Formula & Symmetry & System & Theory & Result \\
\hline
Na$_{3}$TeF & Pm$\bar{3}$m & (001) in-plane biaxial strain of -2.4% & HSE06 & lowest zone-center optical phonon frequency (negative if imaginary) 110.6 cm^-1 \\
TiCuAl & P4/nmm & - & MACE-MPA-0 (machine-learned potential) & lowest zone-center optical phonon frequency (negative if imaginary) 115.7 cm^-1 \\
Mg$_{2}$C$_{3}$ & C2/m & biaxially strained by +3% in the (100) plane, cell otherwise fixed & PBEsol & lowest zone-center optical phonon frequency (negative if imaginary) 208.3 cm^-1 \\
3R-MoS$_{2}$ & R3m & +3% axial strain along [11$\bar{2}$0] at fixed cross-section & BEEF-vdW & lowest zone-center optical phonon frequency (negative if imaginary) 266.5 cm^-1 \\
YSc$_{2}$Al$_{6}$ & P6/mmm & - & PBEsol & lowest zone-center optical phonon frequency (negative if imaginary) 140.0 cm^-1 \\
ZrNbMoRu & F-43m & - & HSE06 & lowest zone-center optical phonon frequency (negative if imaginary) 188.8 cm^-1 \\
C$_{10}$H$_{6}$Cl$_{2}$N$_{2}$S$_{2}$ & P$\bar{1}$ & at a pressure of 3 GPa & r2SCAN+D3(BJ) & lowest zone-center optical phonon frequency (negative if imaginary) 72.28 cm^-1 \\
ordered Mg$_{0.125}$Hg$_{0.875}$S$_{0.125}$Se$_{0.875}$ & P3m1 & in the MgCd$_{7}$SSe$_{7}$ lattice & PET-MAD-S 1.6 (machine-learned potential) & lowest zone-center optical phonon frequency (negative if imaginary) 13.28 cm^-1 \\
LiSn$_{2}$I$_{5}$ & C2 & - & PBEsol & lowest zone-center optical phonon frequency (negative if imaginary) 26.73 cm^-1; one-third of the trace of the high-frequency dielectric tensor 8.273; long-wavelength refractive index n$_{∞}$ averaged over polarisation directions 2.876 \\
Pd$_{5}$Al$_{7}$ & I4mm & - & PBEsol & lowest zone-center optical phonon frequency (negative if imaginary) 108.5 cm^-1 \\
Ti$_{4}$MoCu$_{3}$ & P4mm & - & HSE06 & lowest zone-center optical phonon frequency (negative if imaginary) 75.15 cm^-1 \\
CaSc2Au3 & P4/mmm & - & PBEsol & lowest zone-center optical phonon frequency (negative if imaginary) 49.84 cm^-1 \\
ZrTi$_{2}$VC$_{4}$ & C2/m & - & PET-MAD-S 1.6 (machine-learned potential) & lowest zone-center optical phonon frequency (negative if imaginary) 144.7 cm^-1 \\
Ga$_{4}$B$_{2}$As$_{3}$Sb$_{3}$ & P3m1 & (0001) in-plane biaxial strain of +0.5% & MACE-MPA-0 (machine-learned potential) & lowest zone-center optical phonon frequency (negative if imaginary) 28.93 cm^-1 \\
Ga$_{5}$N$_{2}$As$_{3}$ & Imm2 & - & r²SCAN & lowest zone-center optical phonon frequency (negative if imaginary) 73.15 cm^-1 \\
wurtzite CdO & P63mc & +1.5% biaxial strain in the (10-10) plane & r²SCAN & lowest zone-center optical phonon frequency (negative if imaginary) 55.41 cm^-1 \\